First-principles data

* Mn3GeO4 [Pmn21]: r2SCAN+U elastic tensor component C11 128 GPa, elastic tensor component C12 63.7 GPa, elastic tensor component C13 64.5 GPa, elastic tensor component C22 124 GPa, elastic tensor component C23 65.2 GPa, elastic tensor component C33 128 GPa
* Fd-3m YRh2(110) on Fm-3m MgS(100), fit 2: r2SCAN+rVV10 (remark: this method failed a lab check: work of separation) work of separation per unit area 1.69 J/m^2
* FeNi [P63/mmc, no. 194]: r²SCAN ratio of absorption cross-section to particle volume for a small sphere suspended in water at wavelengths of 400 to 700 nm 14 μm²/μm³, ratio of absorption cross-section to particle volume for a small sphere suspended in water at wavelengths of 700 to 1350 nm 4.6 μm²/μm³
* GdOF [R-3m]: MACE-MPA-0+D3(BJ) (machine-learned potential) (remark: without LO-TO splitting) maximum zone-center phonon frequency (no LO-TO splitting) 449 cm-1
* rhombohedral CaPtF6 (01-12)/tetragonal SrO2 (001) stack: r2SCAN+rVV10 with HSE06 band edges ΔEv (CaPtF6 relative to SrO2) -2.80 eV, ΔEc (CaPtF6 relative to SrO2) -2.86 eV
* LaAu2GaGe [P4/nmm]: r²SCAN La 5d PDOS per atom integrated over occupied states 2.1, band center ε_5d − EF of occupied La states -2.57 eV, La 4f PDOS per atom integrated over occupied states 0.2, band center ε_4f − EF of occupied La states -1.94 eV, Au 5d PDOS per atom integrated over occupied states 9.5, band center ε_5d − EF of occupied Au states -5.27 eV
* Y2Cu2Ga3 [Cmcm]: r²SCAN imaginary dielectric function ε2 (interband only) at 0.5 eV 68, imaginary dielectric function ε2 (interband only) at 0.75 eV 43, imaginary dielectric function ε2 (interband only) at 1 eV 30, imaginary dielectric function ε2 (interband only) at 1.25 eV 16, imaginary dielectric function ε2 (interband only) at 1.5 eV 16, imaginary dielectric function ε2 (interband only) at 2 eV 15
* Fe2VS3 [P21/m]: r2SCAN+rVV10 Bader volume averaged over Fe sites 11.6 Å^3, Bader volume averaged over V sites 9.8 Å^3, Bader volume averaged over S sites 24.5 Å^3
* Ca2Bi2O2S3 [C2/m]: HSE06 + SOC 900 K conductivity-to-relaxation-time ratio (undoped) 0.00012 ×10¹⁸ per Ω m s
* rock-salt ScN [Fm-3m]: DD-RSH-CAM calculated band gap Eg 0.95 eV; vs expt.: band gap 0.9 eV
* CsF4RbSr [I4mm, no. 107]: r²SCAN in-plane electron effective mass m*ab 0.49 mₑ, electron m* (∥ c) 0.59 mₑ
* BiInSe3 [R3m, no. 160], temperature: 600, bands: hse06, doping: 19: Boltzmann transport at a constant relaxation time (r2SCAN's bands fitted to HSE06's, with spin-orbit coupling) thermopower at n = 10¹⁹ cm⁻³ and T = 600 K within the constant scattering time approximation -233 uV/K, conductivity effective mass m*c for 10¹⁹ cm⁻³ n-type doping at 600 K 0.34 mₑ, complexity factor at 600 K under 10¹⁹ cm⁻³ electron doping 0.8, n-type PF_max (600 K, τ = 10 fs) 7.6 μW/(cm K²), maximum n-type power factor along the best axis at 600 K (τ = 10 fs) 18.4 μW/(cm K²), thermoelectric power factor (PF) anisotropy ratio, best/worst axis, with electron doping optimized for the best axis (T = 600 K) 1.0
* AlAu4LaMg2 [R-3m, no. 166]: r²SCAN Al 3p PDOS per atom integrated over occupied states 2.8, band center ε_3p − EF of occupied Al states -4.16 eV
* BaCF2O3Zn [P63/m, no. 176], Cl replacing O, in the growth environment that most promotes this defect: r2SCAN with HSE06 band edges (remark: further charges may be stable) formation energy (EF = Eg/2) 3.35 eV
* Hf2S5TaTe [Cm, no. 8], two-dimensional crystal, 2 ML: r2SCAN+D3(BJ)+SOC (remark: doubtful) work function 4.85 eV
* tetragonal BaTe2 (112)/tetragonal Nd2O2Te (101) stack: r2SCAN+rVV10 work of separation per unit area 0.912 J/m^2, shortest interfacial contact distance 2.70 angstrom, interfacial dipole 1.44 eV